Computed values

AuPd6Sb in P4/mmm, tetragonal was studied in r²SCAN, where its avg. Bader vol. (Pd) equals 15.4 Å^3, its avg. Bader vol. (Au) equals 17.6 Å^3 and its avg. Bader vol. (Sb) equals 16.6 Å^3. Within r²SCAN+rVV10, ZrLaTe3 in C2/m, monoclinic is found to have an avg. Bader vol. (La) of 23.1 Å^3, an avg. Bader vol. (Zr) of 16.2 Å^3 and an avg. Bader vol. (Te) of 38.8 Å^3. Within r²SCAN, In3AuLa6 in Pnnm, orthorhombic is found to have an avg. Bader vol. (La) of 27.6 Å^3, an avg. Bader vol. (Au) of 34.0 Å^3 and an avg. Bader vol. (In) of 42.0 Å^3. RhKCs2H6 in Fm-3m, cubic was studied in r²SCAN, where its avg. Bader vol. (Cs) equals 35.9 Å^3, its avg. Bader vol. (K) equals 21.8 Å^3, its avg. Bader vol. (Rh) equals 18.2 Å^3 and its avg. Bader vol. (H) equals 10.2 Å^3. Within r²SCAN, Ni4YGe2 in P4_2/mnm, tetragonal is found to have an avg. Bader vol. (Y) of 14.2 Å^3, an avg. Bader vol. (Ni) of 12.7 Å^3 and an avg. Bader vol. (Ge) of 16.2 Å^3. Al2InRbI8 in P-3, trigonal was studied in r²SCAN+rVV10, where its avg. Bader vol. (Rb) equals 35.5 Å^3, its avg. Bader vol. (In) equals 32.6 Å^3, its avg. Bader vol. (Al) equals 6.8 Å^3 and its avg. Bader vol. (I) equals 54.5 Å^3. YTl3Se3 in P2_1/m, monoclinic was studied in r²SCAN+rVV10, where its avg. Bader vol. (Tl) equals 35.1 Å^3, its avg. Bader vol. (Y) equals 15.2 Å^3 and its avg. Bader vol. (Se) equals 32.5 Å^3. GaZnSm in P6_3/mmc, hexagonal was studied in r²SCAN, where its avg. Bader vol. (Sm) equals 19.9 Å^3, its avg. Bader vol. (Zn) equals 19.4 Å^3 and its avg. Bader vol. (Ga) equals 23.9 Å^3. Pt3Ba2 in Cmce, orthorhombic was studied in r²SCAN, where its avg. Bader vol. (Ba) equals 25.1 Å^3 and its avg. Bader vol. (Pt) equals 25.3 Å^3. Within r²SCAN, Cr3SiB4 in Pmmm, orthorhombic is found to have an avg. Bader vol. (Cr) of 8.5 Å^3, an avg. Bader vol. (Si) of 10.7 Å^3 and an avg. Bader vol. (B) of 7.6 Å^3. Within r²SCAN, Ni5HfP4 in Immm, orthorhombic is found to have an avg. Bader vol. (Hf) of 12.7 Å^3, an avg. Bader vol. (Ni) of 11.6 Å^3 and an avg. Bader vol. (P) of 15.8 Å^3. Within r²SCAN, Pt3Co2Fe in Cmmm, orthorhombic is found to have an avg. Bader vol. (Fe) of 9.7 Å^3, an avg. Bader vol. (Co) of 10.2 Å^3 and an avg. Bader vol. (Pt) of 17.2 Å^3. ScAgTlCl5 in C2/c, monoclinic was studied in r²SCAN+rVV10, where its avg. Bader vol. (Tl) equals 30.0 Å^3, its avg. Bader vol. (Ag) equals 22.3 Å^3, its avg. Bader vol. (Sc) equals 9.7 Å^3 and its avg. Bader vol. (Cl) equals 29.3 Å^3. Within r²SCAN+rVV10, Th2TlLi3Te6 in C2/m, monoclinic is found to have an avg. Bader vol. (Li) of 4.5 Å^3, an avg. Bader vol. (Tl) of 29.9 Å^3, an avg. Bader vol. (Th) of 24.2 Å^3 and an avg. Bader vol. (Te) of 47.3 Å^3. Within r²SCAN, Ru3Ni3V2 in Pmmm, orthorhombic is found to have an avg. Bader vol. (V) of 9.0 Å^3, an avg. Bader vol. (Ni) of 11.4 Å^3 and an avg. Bader vol. (Ru) of 15.1 Å^3. Within r²SCAN, Cu15Mg2Y2 in R-3m, rhombohedral is found to have an avg. Bader vol. (Y) of 15.3 Å^3, an avg. Bader vol. (Mg) of 5.9 Å^3 and an avg. Bader vol. (Cu) of 15.0 Å^3. Within r²SCAN, Bi24O33(AsO4)2 in P222 is found to have an avg. Bader vol. (Bi) of 20.1 Å^3, an avg. Bader vol. (As) of 7.7 Å^3 and an avg. Bader vol. (O) of 14.4 Å^3. ZnCu6Ge in P-6m2, hexagonal was studied in r²SCAN, where its avg. Bader vol. (Cu) equals 11.7 Å^3, its avg. Bader vol. (Zn) equals 11.9 Å^3 and its avg. Bader vol. (Ge) equals 14.6 Å^3. AlPdCaGe2 in I-4m2, tetragonal was studied in r²SCAN, where its avg. Bader vol. (Ca) equals 13.8 Å^3, its avg. Bader vol. (Pd) equals 21.7 Å^3, its avg. Bader vol. (Al) equals 8.4 Å^3 and its avg. Bader vol. (Ge) equals 24.8 Å^3. AlCo6Ge in P4/mmm, tetragonal was studied in r²SCAN, where its avg. Bader vol. (Co) equals 12.0 Å^3, its avg. Bader vol. (Al) equals 5.4 Å^3 and its avg. Bader vol. (Ge) equals 12.8 Å^3. Within r²SCAN, LaZn6Ga2 in P4/mmm is found to have an avg. Bader vol. (La) of 22.7 Å^3, an avg. Bader vol. (Zn) of 15.5 Å^3 and an avg. Bader vol. (Ga) of 19.1 Å^3. C23H40N2O5 in P1, triclinic was studied in r²SCAN+rVV10, where its avg. Bader vol. (C) equals 8.5 Å^3, its avg. Bader vol. (H) equals 6.7 Å^3, its avg. Bader vol. (O) equals 16.5 Å^3 and its avg. Bader vol. (N) equals 13.6 Å^3. Within r²SCAN+rVV10, Rb2Sn3Cl8 in C2/m is found to have an avg. Bader vol. (Rb) of 29.0 Å^3, an avg. Bader vol. (Sn) of 22.3 Å^3 and an avg. Bader vol. (Cl) of 34.5 Å^3. HgAg2SI2 in Cmc2_1, orthorhombic was studied in r²SCAN+rVV10, where its avg. Bader vol. (Ag) equals 24.1 Å^3, its avg. Bader vol. (Hg) equals 25.4 Å^3, its avg. Bader vol. (S) equals 25.1 Å^3 and its avg. Bader vol. (I) equals 42.5 Å^3. HfCoRhIn in F-43m was studied in r²SCAN, where its avg. Bader vol. (Hf) equals 13.2 Å^3, its avg. Bader vol. (Co) equals 14.7 Å^3, its avg. Bader vol. (Rh) equals 20.0 Å^3 and its avg. Bader vol. (In) equals 16.4 Å^3. Ta2CrBa3O9 in C2/m, monoclinic was studied in r²SCAN+U, where its avg. Bader vol. (Ba) equals 21.7 Å^3, its avg. Bader vol. (Cr) equals 9.8 Å^3, its avg. Bader vol. (Ta) equals 9.0 Å^3 and its avg. Bader vol. (O) equals 13.0 Å^3. Ga2Rh2Mg3 in R-3m, rhombohedral was studied in r²SCAN, where its avg. Bader vol. (Mg) equals 6.2 Å^3, its avg. Bader vol. (Rh) equals 29.1 Å^3 and its avg. Bader vol. (Ga) equals 18.8 Å^3. CeS2I2 in P-1, triclinic was studied in r²SCAN+rVV10, where its avg. Bader vol. (Ce) equals 19.0 Å^3, its avg. Bader vol. (S) equals 28.2 Å^3 and its avg. Bader vol. (I) equals 46.9 Å^3. Within r²SCAN, Sn2Pt3Pd2 in C2/m, monoclinic is found to have an avg. Bader vol. (Pd) of 16.3 Å^3, an avg. Bader vol. (Pt) of 19.7 Å^3 and an avg. Bader vol. (Sn) of 15.7 Å^3. AlNSCl3 in P21/c was studied in r²SCAN+rVV10, where its avg. Bader vol. (Al) equals 4.4 Å^3, its avg. Bader vol. (N) equals 14.3 Å^3, its avg. Bader vol. (S) equals 18.9 Å^3 and its avg. Bader vol. (Cl) equals 34.0 Å^3. Y4C2Te in R-3m was studied in r²SCAN+rVV10, where its avg. Bader vol. (Y) equals 20.2 Å^3, its avg. Bader vol. (C) equals 22.5 Å^3 and its avg. Bader vol. (Te) equals 34.4 Å^3. Within r²SCAN+U, CuCa2Po4O10Cl2 in P-1, triclinic is found to have an avg. Bader vol. (Ca) of 12.2 Å^3, an avg. Bader vol. (Cu) of 10.0 Å^3, an avg. Bader vol. (Po) of 20.0 Å^3, an avg. Bader vol. (Cl) of 30.9 Å^3 and an avg. Bader vol. (O) of 15.5 Å^3.